{"compound": "Pd4Sc5Si6", "space_group": "Immm", "method": "r²SCAN", "400–700 nm absorption cross section per volume of a sphere in water in the small-particle limit [μm²/μm³]": 13, "700–1350 nm absorption cross section per volume of a sphere in water in the small-particle limit [μm²/μm³]": 4.7}
{"compound": "Au5Si", "space_group": "P1", "method": "r²SCAN", "400–700 nm absorption cross section per volume of a sphere in water in the small-particle limit [μm²/μm³]": 17, "700–1350 nm absorption cross section per volume of a sphere in water in the small-particle limit [μm²/μm³]": 4.0}
{"compound": "Sc2OsZn", "space_group": "P4/mmm", "method": "r²SCAN", "400–700 nm absorption cross section per volume of a sphere in water in the small-particle limit [μm²/μm³]": 13, "700–1350 nm absorption cross section per volume of a sphere in water in the small-particle limit [μm²/μm³]": 7.9}
{"compound": "AlNi2Si3", "space_group": "C2221", "method": "r²SCAN", "400–700 nm absorption cross section per volume of a sphere in water in the small-particle limit [μm²/μm³]": 9.5, "700–1350 nm absorption cross section per volume of a sphere in water in the small-particle limit [μm²/μm³]": 6.1}
{"compound": "Y3RuGa3Sn2", "space_group": "P-62m", "method": "r²SCAN", "400–700 nm absorption cross section per volume of a sphere in water in the small-particle limit [μm²/μm³]": 9.7, "700–1350 nm absorption cross section per volume of a sphere in water in the small-particle limit [μm²/μm³]": 3.6}
{"compound": "Au5Zn5Al2", "space_group": "R-3m", "method": "r²SCAN", "400–700 nm absorption cross section per volume of a sphere in water in the small-particle limit [μm²/μm³]": 11, "700–1350 nm absorption cross section per volume of a sphere in water in the small-particle limit [μm²/μm³]": 2.7}
{"compound": "Be12Nb", "space_group": "I4/mmm", "method": "r²SCAN", "400–700 nm absorption cross section per volume of a sphere in water in the small-particle limit [μm²/μm³]": 15, "700–1350 nm absorption cross section per volume of a sphere in water in the small-particle limit [μm²/μm³]": 5.5}
{"compound": "AlMg2Zn3", "space_group": "R-3m", "method": "r²SCAN", "400–700 nm absorption cross section per volume of a sphere in water in the small-particle limit [μm²/μm³]": 6.5, "700–1350 nm absorption cross section per volume of a sphere in water in the small-particle limit [μm²/μm³]": 1.8}
{"compound": "Al2Au3Zr2", "space_group": "C2/m", "method": "r²SCAN", "400–700 nm absorption cross section per volume of a sphere in water in the small-particle limit [μm²/μm³]": 15, "700–1350 nm absorption cross section per volume of a sphere in water in the small-particle limit [μm²/μm³]": 4.0}
{"compound": "BCoFe", "space_group": "Fmmm", "method": "r²SCAN", "400–700 nm absorption cross section per volume of a sphere in water in the small-particle limit [μm²/μm³]": 13, "700–1350 nm absorption cross section per volume of a sphere in water in the small-particle limit [μm²/μm³]": 4.5}
{"compound": "AlS2SeY4", "space_group": "P2/m", "method": "r²SCAN", "400–700 nm absorption cross section per volume of a sphere in water in the small-particle limit [μm²/μm³]": 27, "700–1350 nm absorption cross section per volume of a sphere in water in the small-particle limit [μm²/μm³]": 9.4}
{"compound": "Hf3Mn2Cu", "space_group": "P4/mmm", "method": "r²SCAN", "400–700 nm absorption cross section per volume of a sphere in water in the small-particle limit [μm²/μm³]": 19, "700–1350 nm absorption cross section per volume of a sphere in water in the small-particle limit [μm²/μm³]": 7.6}
{"compound": "Au6Ba2GaSi", "space_group": "Fm-3m", "method": "r²SCAN", "400–700 nm absorption cross section per volume of a sphere in water in the small-particle limit [μm²/μm³]": 23, "700–1350 nm absorption cross section per volume of a sphere in water in the small-particle limit [μm²/μm³]": 7.2}
{"compound": "CrMo4W", "space_group": "P4/mmm", "method": "r²SCAN", "400–700 nm absorption cross section per volume of a sphere in water in the small-particle limit [μm²/μm³]": 9.1, "700–1350 nm absorption cross section per volume of a sphere in water in the small-particle limit [μm²/μm³]": 3.9}
{"compound": "B2Ir5La2Mg", "space_group": "P4/mbm", "method": "r²SCAN", "400–700 nm absorption cross section per volume of a sphere in water in the small-particle limit [μm²/μm³]": 14, "700–1350 nm absorption cross section per volume of a sphere in water in the small-particle limit [μm²/μm³]": 6.1}
{"compound": "Cu2InY3", "space_group": "P4/mmm", "method": "r²SCAN", "400–700 nm absorption cross section per volume of a sphere in water in the small-particle limit [μm²/μm³]": 18, "700–1350 nm absorption cross section per volume of a sphere in water in the small-particle limit [μm²/μm³]": 8.1}
{"compound": "BaSnZn", "space_group": "P63/mmc", "method": "r²SCAN", "400–700 nm absorption cross section per volume of a sphere in water in the small-particle limit [μm²/μm³]": 15, "700–1350 nm absorption cross section per volume of a sphere in water in the small-particle limit [μm²/μm³]": 4.0}
{"compound": "Sr4YZn5", "space_group": "P4/mmm", "method": "r²SCAN", "400–700 nm absorption cross section per volume of a sphere in water in the small-particle limit [μm²/μm³]": 31, "700–1350 nm absorption cross section per volume of a sphere in water in the small-particle limit [μm²/μm³]": 7.4}
{"compound": "Ca2Ni3ZnGe4", "space_group": "P-4m2", "method": "r²SCAN", "400–700 nm absorption cross section per volume of a sphere in water in the small-particle limit [μm²/μm³]": 26, "700–1350 nm absorption cross section per volume of a sphere in water in the small-particle limit [μm²/μm³]": 5.8}
{"compound": "AuGa2La3", "space_group": "P4/mmm", "method": "r²SCAN", "400–700 nm absorption cross section per volume of a sphere in water in the small-particle limit [μm²/μm³]": 20, "700–1350 nm absorption cross section per volume of a sphere in water in the small-particle limit [μm²/μm³]": 3.9}
{"compound": "YScCuAl", "space_group": "F-43m", "method": "r²SCAN", "400–700 nm absorption cross section per volume of a sphere in water in the small-particle limit [μm²/μm³]": 18, "700–1350 nm absorption cross section per volume of a sphere in water in the small-particle limit [μm²/μm³]": 6.7}
{"compound": "Mn2RhGe", "space_group": "F-43m", "method": "r²SCAN", "400–700 nm absorption cross section per volume of a sphere in water in the small-particle limit [μm²/μm³]": 13, "700–1350 nm absorption cross section per volume of a sphere in water in the small-particle limit [μm²/μm³]": 6.8}
{"compound": "Au4BiIn", "space_group": "F-43m", "method": "r²SCAN", "400–700 nm absorption cross section per volume of a sphere in water in the small-particle limit [μm²/μm³]": 11, "700–1350 nm absorption cross section per volume of a sphere in water in the small-particle limit [μm²/μm³]": 6.2}
{"compound": "Ca3AgAu2", "space_group": "Cmmm", "method": "r²SCAN", "400–700 nm absorption cross section per volume of a sphere in water in the small-particle limit [μm²/μm³]": 41, "700–1350 nm absorption cross section per volume of a sphere in water in the small-particle limit [μm²/μm³]": 7.8}